C18H15ClN2O2 (P-1, No. 2)
functional: r2SCAN+rVV10
cell volume V: 722.0 Å³
number of atoms in the cell: 76

LaP3O9 (C222_1, No. 20)
functional: DFT-r2SCAN
cell volume V (Z = 4): 729.0 Å³
volume per atom: 14.02 Å³

Zr2SnSSe5 (P3m1)
functional: rVV10
cell volume V: 233.7 Å³
number of atoms in the cell: 9

ThNCl (P4/nmm, No. 129)
functional: DFT-r2SCAN
cell volume V (Z = 2): 117.2 Å³

Zr2TiSi2 (P4/mbm, No. 127)
functional: SG4
cell volume V: 172.7 Å³
number of formula units Z: 2

SrTaIr2Al (I-4m2)
functional: DFT-r2SCAN
cell volume V (Z = 2): 200.7 Å³

rock-salt CrN (Fm-3m, No. 225)
functional: DFT-r2SCAN
cell volume V (Z = 4): 71.12 Å³

Ba2LaBiO6 (R-3)
functional: SCAN0
cell volume V (hexagonal axes, 30 atoms): 499.8 Å³

KNa3Ni4F12 (Pm)
functional: PBE+U
cell volume V: 245.4 Å³
number of formula units Z: 1

PbZrN2 (R-3m, No. 166)
functional: AM05
cell volume V (hexagonal axes, Z = 3): 173.9 Å³

B1 GaN
functional: LAK
cell volume V (Z = 4): 76.84 Å³
volume per atom: 9.606 Å³

CsLi2FeF6 (Imm2, No. 44)
functional: r2SCAN+U
cell volume V: 291.6 Å³
number of atoms in the cell: 20
volume per atom: 14.58 Å³

ZnNiO2 (R-3m)
functional: r2SCAN+U
cell volume V (hexagonal axes, 12 atoms): 113.4 Å³

La2Pb2S3OCl2 (Pm, No. 6)
functional: DFT-PBEsol
cell volume V: 292.7 Å³
number of formula units Z: 1

AlSiO3 (P-31m, No. 162)
functional: rSCAN
cell volume V: 108.0 Å³
number of atoms in the cell: 10

Au7Sn (Fm-3m, No. 225)
functional: MACE-MPA-0 (machine-learned potential)
cell volume V (Z = 4): 600.8 Å³

Cu3TaS4 (P-43m, No. 215)
functional: DFT-r2SCAN
cell volume V (Z = 1): 149.2 Å³
volume per atom: 18.65 Å³

PdTiO2 (R-3m)
functional: r2SCAN+U
cell volume V (hexagonal axes): 146.0 Å³
number of atoms in the cell: 12
volume per atom: 12.17 Å³

K2BaTa2O7 (I4/mmm)
functional: DFT-PBEsol
cell volume V: 349.7 Å³
number of atoms in the cell: 24

SnVS3Se (Pm, No. 6)
functional: r2SCAN+rVV10
cell volume V: 128.9 Å³
number of formula units Z: 1

MnBeGeSiAs4 (I-4, No. 82)
functional: DFT-PBEsol
cell volume V (Z = 2): 332.0 Å³

Ba3PbNd8Pd4O20 (Pnc2)
functional: DFT-HSE06
cell volume V: 1077 Å³
number of atoms in the cell: 72

Tm3Co3Ni4B2 (R3m)
functional: DFT-PBE
cell volume V (hexagonal axes, 36 atoms): 464.0 Å³

TiVBe4 (F-43m, No. 216)
functional: DFT-r2SCAN
cell volume V: 251.3 Å³
number of atoms in the cell: 24